rev-vdW-DF2 predicts that YRh3Bi2 [P6/mmm, no. 191] has a ρ_calc of 10.34 g/cm3, a ΔE vs. competing phases of 201 meV atom⁻¹ and a density of states at the Fermi energy of 0.72 per eV per atom.